Task: estimate the r²SCAN+rVV10 result for Ba2 Cl7 Eu1 [P21/c].
Answer: C46 1.4 GPa

Task: estimate the r2SCAN result for Ag1 Cu4 Yb1 [F-43m].
Answer: spectral position of the reflectivity minimum 510 nm and reflectance R(λ_dip) 50 %

Task: estimate the HSE06 + SOC result for the junction between AlP0.9375Sb0.0625 and GaP, pseudomorphic on GaP(001).
Answer: barrier height for electrons going from AlP0.9375Sb0.0625 to GaP 0.639 eV, barrier height for holes going from AlP0.9375Sb0.0625 to GaP -0.163 eV, theoretical band gap E_g of AlP0.9375Sb0.0625 1.742 eV and theoretical band gap E_g of GaP 2.218 eV

Q: What does r2SCAN give for Al1 Ga2 Nb5 [I4/mcm]?
A: The E_form is -0.4 eV per atom.

Q: What does CCSD(T) embedded in RPA+ give for Be hopping between interstitial positions in In1 P1 (+2 charge state)?
A: The energy barrier for migration in three dimensions is 1.03 eV.

Task: estimate the r2SCAN result for ZnGeN2 [I-42d].
Answer: piezoelectric stress coefficient e_33 maximized over crystal orientation 0.44 C m⁻², max. longitudinal piezo coefficient d 1.5 pC/N, max. shear d coefficient 2.7 pC/N, magnitude of the hydrostatic piezoelectric coefficient d_h 0.0 pC/N, highest longitudinal piezoelectric coefficient g 16.5 mV m/N and largest electromechanical coupling k_t² 0.6 %

Q: What does dielectric-dependent PBE0 give for a-Ca0.9Hf0.1O1.1 on 1L WS2 (remark: a learned potential made the glass; this method failed its lab check)?
A: The theoretical forbidden gap width of the dielectric is 4.915 eV.

Task: estimate the r²SCAN + SOC result for holes in the valence band of Dy1 Sb1 [Fm-3m] (remark: The undoped crystal's own electrons and holes change the coefficient by 10 μV/K or more up to 10²¹ per cm³ at 300 K, up to 10²¹ at 600 K and up to 10²¹ at 900 K, and the second set's often at heavier doping and lower temperature too. Those values, of which some even have their sign reversed, hang on the overlap, and on giving electrons and holes the same relaxation time. r2SCAN can close a real gap. In the DFT code and without spin-orbit coupling, HSE06 gives these bands no gap).
Answer: S (300 K, doping 1e+18 cm⁻³) -7 μV K⁻¹, S (300 K, doping 1e+19 cm⁻³) -7 μV K⁻¹, S (300 K, doping 1e+20 cm⁻³) -6 μV K⁻¹ and S (300 K, doping 1e+21 cm⁻³) 3 μV K⁻¹

Task: estimate the r2SCAN result for Cu1 In2 Sm1 [Cmcm] (remark: 4f levels left out).
Answer: theoretical electronic band gap 0.0 eV

Task: estimate the r2SCAN result for C2 Ge1 Sb1 Zr4 [P-6m2].
Answer: number of 4d electrons per zirconium atom in filled states 3.0, number of 4s electrons per germanium atom in filled states 1.5, Ge 4s-band center vs. E_F (occupied states) -8.57 eV, number of 4p electrons per germanium atom in filled states 2.8, Ge 4p-band center vs. E_F (occupied states) -2.58 eV and number of 2p electrons per carbon atom in filled states 3.3

Q: What does r2SCAN give for Al1 Ge2 Y1 [I4/mmm]?
A: The average Y Bader charge is 1.64 e, the average Al Bader charge is 1.52 e and the average Ge Bader charge is -1.58 e.

Task: estimate the r2SCAN result for YCuAl [Pnma].
Answer: real part of the relative permittivity at 633 nm -7.3 and imaginary part of the dielectric function at 633 nm 15

Q: What does r2SCAN give for the 197Au Mössbauer spectrum of Co4AuSe8 [F-43m]?
A: The ΔE_Q(Au) is 0.00 mm/s.

Q: What does RPA+ on HSE06's orbitals give for N hopping between interstitial positions in anatase TiO2 (-1 charge state) (remark: this method missed its lab check)?
A: The diffusion barrier in the (0 0 1) plane is 2.04 eV.

Task: estimate the r2SCAN result for Nb5 S2 Se2 [C2/m].
Answer: shear modulus 64 GPa and elastic modulus 166 GPa

Task: estimate the r2SCAN result for Ni7 Ti3 [C2/m].
Answer: E_form -0.4 eV per atom